When a magnesium-on-copper substitution (Mg_Cu) in stannite copper zinc germanium selenide (in the growth limit that most favours this defect) is calculated with r²SCAN with HSE06 band edges, the formation energy (E_F = E_g/2) is 0.55 eV.
When Fe5AlSi4 (space group P4/mmm) is calculated with MACE-MPA-0 (machine-learned potential), the lowest Γ-point phonon frequency excluding acoustic modes (imaginary reported as negative) is 107.2 1/cm.
When Mg2CdZnO4 (space group P-4m2) (+0.5% uniaxial strain along [001]) is calculated with GGA-PBEsol, the static ε_r is 8.1.
When the (110) Ag2CaIn surface (space group Fm-3m) is calculated with r2SCAN meta-GGA, the electron work function is 3.24 eV.
We ran r²SCAN+rVV10 shifted to the HSE06 gap on Br6IrRh (space group C2) and found that its calculated absorption onset energy minus bandgap is 0.14 eV, its direct absorption onset at α = 10 μm⁻¹ is 2.66 eV, its α at 589 nm (direct transitions only) is 0.00 per μm and its limiting efficiency of a 0.5-micrometre-thick solar cell based on the direct absorption spectrum is 12.4 %.
We ran r2SCAN meta-GGA on amorphous Si65Al30Ca5 oxynitride with 52% N (remark: a learned potential made the glass) and found that its DC dielectric constant is 8.311.
When the (100) HfInMgRh surface (space group P4mm) (outermost layer half a plane of RhIn, subsurface MgHf) is calculated with r2SCAN meta-GGA, the shift of the outer Rh atoms toward the vacuum, relative to the slab midplane is -0.28 angstrom and the shift of the outer In atoms toward the vacuum, relative to the slab midplane is 0.00 angstrom.
When Al4CaY (space group F-43m) is calculated with r2SCAN meta-GGA, the ΔE_f is -0.45 eV per atom.
When Sn3Si7 (space group I-4m2) (at 1.5 GPa) is calculated with MS0, the mean atomic volume is 23.5 Å3/atom.
When a sodium interstitial (Na_i) in a-O0.6364La0.1818Si0.1818 is calculated with HSE06 hybrid DFT (remark: this method failed its lab check; a learned potential made the glass; the carrier often lies away from the defect), the standard deviation over sites of the +1/0 transition level above the valence band edge is 0.31 eV.
When Ca2F2O3Ti (space group P4/nmm) is calculated with SevenNet-l3i5 (machine-learned potential), the lowest Γ-point phonon frequency excluding acoustic modes (imaginary reported as negative) is -42.97 1/cm.
We ran r²SCAN + SOC on C5H4CaN2O5 (space group P21/c) and found that its valence-band spin splitting Δ_v is 0.00 meV, its valence-band spin-splitting coefficient α is 0.00 eV Å, its spin-splitting energy ΔE (CB) is 0.00 meV and its CB spin-splitting coefficient α is 0.00 eV Å.
We ran r²SCAN+rVV10 on Ag2Cu2Cl5 (space group P21/m) and found that its energy above hull (E_hull) is 40 meV atom⁻¹, its cohesive energy is 3.03 eV per atom and its density is 4.61 g/cm3.
When a (010) slab of andalusite (Al2O5Si) (outermost layer AlO2 (out of AlO4), subsurface half a plane of Si, 2 O (out of AlO4) and O) is calculated with r2SCAN meta-GGA, the filled surface-state position with respect to the VB maximum is 0.29 eV, the depth of empty surface states below the conduction band minimum is 0.51 eV and the scalar surface stress ½ Tr f (positive if tensile) is -0.7 N/m.
We ran r2SCAN meta-GGA on Cu3GaPt2 (space group Pmm2) and found that its ρλ along the worst axis is 14.3 ×10⁻¹⁶ Ω m².
When Mg3Nb2O8 (space group C2/m) (at 300 K) is calculated with r2SCAN meta-GGA, the phonon thermal conductivity is 11 W/mK, the phonon thermal conductivity of the isotopically pure crystal is 11 W/mK, the phonon thermal conductivity for a grain size of 100 nm is 6.5 W/mK, the thermal diffusivity of the lattice is 4.1 mm²/s, the isochoric heat capacity per unit volume is 2.59 MJ/(m³ K) and the specific-heat-weighted anharmonic phonon linewidth in percent of frequency is 1.5.
We ran r2SCAN meta-GGA on C4MnY2 (space group P-1) and found that its ΔE_f is -0.36 eV per atom.
We ran r2SCAN meta-GGA on GeRhTm (space group Pnma) and found that its V_zz at the Rh nucleus is 5.36 ×10²¹ V/m², its rhodium electric field gradient (EFG) asymmetry parameter is 0.52, its V_zz at the Ge nucleus is 3.77 ×10²¹ V/m², its germanium electric field gradient (EFG) asymmetry parameter is 0.54, its modulus of the germanium nuclear quadrupole coupling e²Qq/h is 17.9 MHz and its highest ν_NQR(Ge) is 2.90 MHz.
When La2Se3Y (space group P-3m1) is calculated with r²SCAN+rVV10, the volume-specific absorption cross-section σ_abs/V of a small sphere in H₂O (400–700 nm) is 42 μm²/μm³ and the volume-specific absorption cross-section σ_abs/V of a small sphere in H₂O (700–1350 nm) is 13 μm²/μm³.
When PbSnTe2 (space group R-3m) (evaluated at temperature T = 300 K) is calculated with r²SCAN+rVV10, the median free path ℓ of the phonons that carry heat is 3.0 nm, the κ-weighted median phonon speed is 1.5 km s⁻¹ and the median lifetime of heat-carrying phonons is 2.2 ps.
When Cs3Ba(AsO4)2 (space group C2/m) is calculated with r2SCAN meta-GGA, the volume magnetization μ_0M is 0.040 T.
We ran r2SCAN meta-GGA on GdAcV2O8 (space group I-4m2) and found that its V_zz at the Gd nucleus is -1.84 ×10²¹ V/m², its gadolinium electric field gradient (EFG) asymmetry parameter is 0.00, its modulus of the gadolinium nuclear quadrupole coupling e²Qq/h is 56.7 MHz, its highest ν_NQR(Gd) is 28.3 MHz, its V_zz at the Ac nucleus is 6.37 ×10²¹ V/m² and its actinium electric field gradient (EFG) asymmetry parameter is 0.00.
We ran r2SCAN meta-GGA on HLiPd (space group P4/mmm) and found that its ΔE_f is -0.40 eV per atom.
When the neutral scandium vacancy (V_Sc) in orthorhombic lanthanum scandate (space group Pnma) (μ_Sc at the Sc-rich limit) is calculated with r2SCAN meta-GGA, the ΔE_f is 13.93 eV.